Computed values

- Hg3SeS2 (#36): r2SCAN with spin–orbit coupling (remark: The undoped crystal's own electrons and holes change the coefficient by 10 μV/K or more up to 10¹⁹ per cm³ at 300 K, up to 10²⁰ at 600 K and up to 10²⁰ at 900 K, and the second set's often at heavier doping and lower temperature too. Those values, of which some even have their sign reversed, hang on the gap, and on giving electrons and holes the same relaxation time. r2SCAN can close a real gap. HSE06 gives these bands a gap of 0.23 eV) undoped conductivity over relaxation time (a, 300 K) 0.91 ×10¹⁸ per Ω m s, undoped conductivity over relaxation time (a, 600 K) 2.1 ×10¹⁸ per Ω m s, undoped conductivity over relaxation time (a, 900 K) 3.6 ×10¹⁸ per Ω m s, undoped conductivity over relaxation time (b, 300 K) 0.93 ×10¹⁸ per Ω m s, undoped conductivity over relaxation time (b, 600 K) 2.1 ×10¹⁸ per Ω m s, undoped conductivity over relaxation time (b, 900 K) 3.6 ×10¹⁸ per Ω m s
- YRh3Si2 (P6/mmm): r2SCAN with spin–orbit coupling (remark: The undoped crystal's own electrons and holes change the coefficient by 10 μV/K or more up to 10²¹ per cm³ at 300 K, up to 10²¹ at 600 K and up to 10²¹ at 900 K, and the second set's often at heavier doping and lower temperature too. Those values, of which some even have their sign reversed, hang on the overlap, and on giving electrons and holes the same relaxation time. HSE06 gives these bands no gap) undoped conductivity over relaxation time (300 K) 530 ×10¹⁸ per Ω m s, undoped conductivity over relaxation time (600 K) 530 ×10¹⁸ per Ω m s, undoped conductivity over relaxation time (900 K) 540 ×10¹⁸ per Ω m s
- 2H-CoAgO2: r2SCAN+U with spin–orbit coupling undoped conductivity over relaxation time (900 K) 0.0010 ×10¹⁸ per Ω m s
- CuSrP (#194): r2SCAN with spin–orbit coupling (remark: The undoped crystal's own electrons and holes change the coefficient by 10 μV/K or more up to 10²⁰ per cm³ at 300 K, up to 10²⁰ at 600 K and up to 10²⁰ at 900 K, and the second set's often at heavier doping and lower temperature too. Those values hang on the overlap, and on giving electrons and holes the same relaxation time. r2SCAN can close a real gap. HSE06 gives these bands a gap of 0.35 eV) undoped conductivity over relaxation time (a, 300 K) 11 ×10¹⁸ per Ω m s, undoped conductivity over relaxation time (a, 600 K) 18 ×10¹⁸ per Ω m s, undoped conductivity over relaxation time (a, 900 K) 25 ×10¹⁸ per Ω m s, undoped conductivity over relaxation time (c, 300 K) 2.3 ×10¹⁸ per Ω m s, undoped conductivity over relaxation time (c, 600 K) 3.6 ×10¹⁸ per Ω m s, undoped conductivity over relaxation time (c, 900 K) 5.1 ×10¹⁸ per Ω m s
- ZrGeTe4 (#36): HSE06 with spin–orbit coupling undoped conductivity over relaxation time (a, 300 K) 8.2e-06 ×10¹⁸ per Ω m s, undoped conductivity over relaxation time (a, 600 K) 0.011 ×10¹⁸ per Ω m s, undoped conductivity over relaxation time (a, 900 K) 0.18 ×10¹⁸ per Ω m s, undoped conductivity over relaxation time (b, 300 K) 4.9e-06 ×10¹⁸ per Ω m s, undoped conductivity over relaxation time (b, 600 K) 0.0058 ×10¹⁸ per Ω m s, undoped conductivity over relaxation time (b, 900 K) 0.076 ×10¹⁸ per Ω m s
- Ga7Pt3 (#229): HSE06 with spin–orbit coupling undoped conductivity over relaxation time (300 K) 510 ×10¹⁸ per Ω m s, undoped conductivity over relaxation time (600 K) 510 ×10¹⁸ per Ω m s, undoped conductivity over relaxation time (900 K) 500 ×10¹⁸ per Ω m s
- BaSe3 (#113): r2SCAN with spin–orbit coupling (remark: The undoped crystal's own electrons and holes change the coefficient by 10 μV/K or more up to 10¹⁸ per cm³ at 900 K, and the second set's often at heavier doping and lower temperature too. Those values hang on the gap, and on giving electrons and holes the same relaxation time. r2SCAN usually makes a gap too narrow. HSE06 gives these bands a gap of 1.85 eV) undoped conductivity over relaxation time (a, 900 K) 0.0044 ×10¹⁸ per Ω m s, undoped conductivity over relaxation time (c, 900 K) 0.0025 ×10¹⁸ per Ω m s
- Ta3S5 (P1): r2SCAN with spin–orbit coupling (remark: The undoped crystal's own electrons and holes change the coefficient by 10 μV/K or more up to 10²⁰ per cm³ at 300 K, up to 10²⁰ at 600 K and up to 10²⁰ at 900 K, and the second set's often at heavier doping and lower temperature too. Those values hang on the overlap, and on giving electrons and holes the same relaxation time. r2SCAN can close a real gap. HSE06 gives these bands no gap) undoped conductivity over relaxation time (best conducting, 300 K) 6.0 ×10¹⁸ per Ω m s, undoped conductivity over relaxation time (best conducting, 600 K) 11 ×10¹⁸ per Ω m s, undoped conductivity over relaxation time (best conducting, 900 K) 17 ×10¹⁸ per Ω m s, undoped conductivity over relaxation time (second, 300 K) 4.9 ×10¹⁸ per Ω m s, undoped conductivity over relaxation time (second, 600 K) 8.0 ×10¹⁸ per Ω m s, undoped conductivity over relaxation time (second, 900 K) 11 ×10¹⁸ per Ω m s
- BeCdSi2P4 (I-4): r2SCAN with spin–orbit coupling undoped conductivity over relaxation time (900 K) 0.00062 ×10¹⁸ per Ω m s
- TiBa3S5 (#140): r2SCAN with spin–orbit coupling undoped conductivity over relaxation time (900 K) 0.00024 ×10¹⁸ per Ω m s
- AuAgS (#11): HSE06 with spin–orbit coupling undoped conductivity over relaxation time (600 K) 0.0030 ×10¹⁸ per Ω m s, undoped conductivity over relaxation time (900 K) 0.062 ×10¹⁸ per Ω m s
- TaScS4 (#10): r2SCAN with spin–orbit coupling (remark: The undoped crystal's own electrons and holes change the coefficient by 10 μV/K or more up to 10¹⁸ per cm³ at 300 K, up to 10¹⁹ at 600 K and up to 10²⁰ at 900 K, and the second set's often at heavier doping and lower temperature too. Those values, of which some even have their sign reversed, hang on the gap, and on giving electrons and holes the same relaxation time. r2SCAN usually makes a gap too narrow. HSE06 gives these bands a gap of 0.70 eV) undoped conductivity over relaxation time (best conducting, 300 K) 0.020 ×10¹⁸ per Ω m s, undoped conductivity over relaxation time (best conducting, 600 K) 1.2 ×10¹⁸ per Ω m s, undoped conductivity over relaxation time (best conducting, 900 K) 6.2 ×10¹⁸ per Ω m s, undoped conductivity over relaxation time (second, 300 K) 0.011 ×10¹⁸ per Ω m s, undoped conductivity over relaxation time (second, 600 K) 0.53 ×10¹⁸ per Ω m s, undoped conductivity over relaxation time (second, 900 K) 2.2 ×10¹⁸ per Ω m s